Compound  Space group  Functional  Result
monoclinic C12H12CaN2O8  P21/c, no. 14  r2SCAN+rVV10  volume of the conventional unit cell (70 atoms) 667.1 Å³
tetragonal K5O10V3  P41212, no. 92  r²SCAN  conventional cell volume 1242 Å³; number of atoms in the cell 72
La2Y2Sc3AlO12  P-4  MACE-MPA-0 (machine-learned potential)  cell volume (20 atoms) 249.1 Å³; volume per atom 12.45 Å³
SrZrNi10  Pmmm  r²SCAN  volume of the unit cell (12 atoms) 159.6 Å³